DFT results

monoclinic barium zinc molybdenum fluoride BaZnMoF$_7$ [P2$_1$/c] by r²SCAN+U => formation energy relative to the convex hull 0.0 meV/atom, crystal density 5.16 g/cc
tetragonal Cu$_2$BiLaO$_2$Te$_2$ [P4mm] by r2SCAN meta-GGA => formation energy relative to the convex hull 60 meV/atom, cohesion energy 4.36 eV per atom, crystal density 7.89 g/cc, formation energy per atom including spin-orbit coupling -1.274 eV per atom
Ca3(BO3)2 [Pnnm] by r2SCAN meta-GGA => formation energy relative to the convex hull 28 meV/atom, cohesion energy 6.36 eV per atom, crystal density 2.90 g/cc; vs experiment: Ca3(BO3)2 (R-3c): density = 3.1 g/cm³
Mg2PaOsO8 [Cmmm] by r2SCAN meta-GGA => formation energy relative to the convex hull 35 meV/atom, cohesion energy 5.87 eV per atom, crystal density 6.94 g/cc, formation energy per atom including spin-orbit coupling -2.493 eV per atom